Calculated properties

crystal & space group & method & hole effective mass in the lightest direction [m_0] & highest hole effective mass in any crystal direction [m_0] & splitting between the top two valence bands at the VBM [eV] & minimum interband spacing to the next-higher band over near-edge electron states [eV] & minimum energy spacing between the highest and second-highest valence bands near the band edge [eV] \\
\hline
GaOCl (gallium oxide chloride) & Pca2$_1$ & a calculation of effective masses (r2SCAN on HSE06+D3's structure, without spin-orbit coupling) & 2.01 & 11.1 & 0.14 & 2.99 & 0.02 \\
ordered Ga$_{0.5}$Al$_{0.5}$N & P3m1 & a calculation of effective masses (r2SCAN on HSE06's structure, without spin-orbit coupling) & 1.35 & 3.31 & 0.00 & 2.75 & 0.00 \\
Ba$_2$TaSbO$_6$ & R3 & a calculation of effective masses (r2SCAN on HSE06's structure, without spin-orbit coupling) & 0.75 & 1.01 & 1.95 & 0.24 & 1.80 \\